1. hexagonal Ir3Mn [No. 187], (11-20) surface plane, film thickness 8.0 Å: r²SCAN (remark: doubtful) work function Φ 4.7 eV
2. trigonal Rh7Ir2 [No. 162], (11-20) surface plane, film thickness 7.0 Å: LDA work function Φ 5.0 eV
3. cubic In3Mg [No. 221], (100) surface plane, terminated by 2 In over MgIn: r²SCAN work function Φ 4.2 eV
4. rhombohedral AgPd2Y4 [No. 166], (10-11) surface plane, film thickness 12.6 Å: r²SCAN work function Φ 3.0 eV
5. tetragonal RuZrBa3O7 [No. 107], (101) surface plane, terminated by a half layer of Ba over O, Ba and O: r²SCAN work function Φ 1.6 eV
6. cubic InSc3, (100) surface plane, terminated by ScIn over 2 Sc: r²SCAN work function Φ 3.4 eV
7. AgSnBi [R-3m], (11-20) surface, 9.0 Å film: GGA-PBEsol work function Φ 4.3 eV
8. MgGa2V3O8 [C2/m], (110) surface, ending in Ga over 3 O: r²SCAN work function Φ 4.5 eV
9. Hf4CuSi4 [C2/m], (001) surface: r²SCAN work function Φ 4.1 eV
10. orthorhombic CdPtSc [No. 63], (021) surface plane: r²SCAN work function Φ 3.5 eV
11. monoclinic ordered Ba0.75Sr0.25 [No. 12], (100) surface plane, film thickness 15.3 Å: vdW-DF work function Φ 0.5 eV
12. hexagonal Nb3NiSe6 [No. 182], (0001) surface plane, terminated by 3 Se over 3 Nb: r²SCAN work function Φ 5.7 eV
13. tetragonal Al12Ac [No. 139], (310) surface plane: r²SCAN work function Φ 4.0 eV
14. tetragonal Ag2Pt3 [No. 139], (110) surface plane, film thickness 5.9 Å: HISS work function Φ 5.0 eV
15. Ba9Nb10O30 [P-1], (010) surface, ending in NbO2 over BaO, NbO2, BaO, NbO2, BaO, NbO2, BaO, NbO2, BaO, NbO2, BaO, NbO2 and BaO: r²SCAN work function Φ 2.8 eV
16. ZrReSe4, In substituting for Re in a sheet, 1 in 6: r²SCAN work function Φ 5.6 eV